intermetallic Au2Ga (space group Pnma)
functional: r2SCAN meta-GGA
remark: doubtful: the cells may differ in a second way, such as a distortion that only some of them made, so their differences needn't come from the stated change
cell volume V (Z = 4): 211.1 Å³

Li4CS6O (space group P31m)
functional: MACE-MPA-0 (machine-learned potential)
cell volume V (Z = 1): 201.0 Å³

SiGe (space group P63/mmc)
functional: GFN1-xTB (tight binding)
cell volume V (4 atoms): 74.31 Å³
volume per atom: 18.58 Å³

intermetallic Nb2VMo (space group Fm-3m)
functional: HSE06 hybrid DFT
cell volume V (Z = 4): 255.6 Å³
volume per atom: 15.97 Å³

LaNdMn2As2Te2 (space group P3m1)
functional: r2SCAN+rVV10
cell volume V: 229.6 Å³
number of atoms in the cell: 8

Ga2Si2O7 (space group P21/c)
functional: r2SCAN+D3(BJ)
cell volume V (Z = 2): 238.4 Å³

intermetallic Ti2NbFe (space group Cmmm)
functional: HSE06 hybrid DFT
cell volume V (Z = 2): 120.5 Å³
volume per atom: 15.07 Å³

ZrTa3Ge4Te4 (space group I4mm)
functional: DFT-LDA
cell volume V: 511.7 Å³
number of atoms in the cell: 24

hafnium niobium carbide HfNbC2 (space group I41/amd)
functional: r2SCAN meta-GGA
cell volume V (Z = 4): 189.0 Å³

cobalt nickel silicide CoNi4Si10 (space group Immm)
functional: GFN1-xTB (tight binding)
cell volume V: 438.5 Å³
number of formula units Z: 2

intermetallic MnPtAgSn (space group F-43m)
functional: DFT-LDA
cell volume V: 257.6 Å³
number of formula units Z: 4

WGe3O8 (space group Immm)
functional: PET-OMAD-S (machine-learned potential)
cell volume V: 242.8 Å³
number of atoms in the cell: 24
volume per atom: 10.12 Å³

LuSbS4 (space group C2/c)
functional: r2SCAN meta-GGA
cell volume V (24 atoms): 537.7 Å³

macedonite (PbTiO3)
functional: LAK
cell volume V: 68.86 Å³
number of formula units Z: 1

intermetallic In3Ga (space group Cmmm)
functional: WC
cell volume V: 193.4 Å³
number of formula units Z: 2

CsFeF6 (space group R-3m)
functional: r2SCAN+rVV10
cell volume V (hexagonal axes, 24 atoms): 393.7 Å³

Na3Eu(PO4)2 (space group C2/m)
functional: r2SCAN meta-GGA
cell volume V (Z = 2): 345.8 Å³

lanthanum copper oxide La3CuO6 (space group P2/m)
functional: r2SCAN meta-GGA
cell volume V (10 atoms): 148.6 Å³

tetragonal Fe2B (space group I4/mcm)
functional: PET-OMATPES (a learned potential that was trained on r2SCAN), at its own relaxed structure and not DFT's
cell volume V: 109.2 Å³
number of formula units Z: 4

MoV (space group Pm-3m)
functional: DFT (PBEsol)
cell volume V: 28.04 Å³
number of formula units Z: 1

iron silicide Fe2Si (space group P-3m1)
functional: HISS
remark: doubtful
cell volume V: 71.56 Å³
number of formula units Z: 2

C3Si (space group P-4m2)
functional: PET-OMAD-S (machine-learned potential)
cell volume V (4 atoms): 31.71 Å³
volume per atom: 7.926 Å³

intermetallic NiAl2 (space group I4/mmm)
functional: r2SCAN meta-GGA
cell volume V (12 atoms): 178.4 Å³

Cu3Au-type MnNi3
functional: DFT-LDA
cell volume V: 41.29 Å³
number of formula units Z: 1
volume per atom: 10.32 Å³

wurtzite ZnTe
functional: DFT (PBEsol)
cell volume V: 111.8 Å³
number of atoms in the cell: 4
volume per atom: 27.94 Å³

Mg13O12(O2) (space group R-3)
functional: r2SCAN meta-GGA
cell volume V (hexagonal axes): 763.8 Å³
number of formula units Z: 3

BP (space group P63/mmc)
functional: GFN1-xTB (tight binding)
cell volume V: 62.86 Å³
number of atoms in the cell: 4

intermetallic V3Ni7 (space group C2/m)
functional: r2SCAN meta-GGA
cell volume V: 222.4 Å³
number of atoms in the cell: 20

Si3C (space group Imm2)
functional: GFN1-xTB (tight binding)
cell volume V: 258.5 Å³
number of formula units Z: 4

Lu2HfSiO7 (space group Cm)
functional: SevenNet-0 (machine-learned potential)
cell volume V (22 atoms): 312.2 Å³
volume per atom: 14.19 Å³

tungsten sulfide WS3 (space group Pbcn)
functional: rev-vdW-DF2
cell volume V: 773.9 Å³
number of formula units Z: 8

Sn3Si3N8 (space group Pm)
functional: HSE06 hybrid DFT
cell volume V: 184.8 Å³
number of formula units Z: 1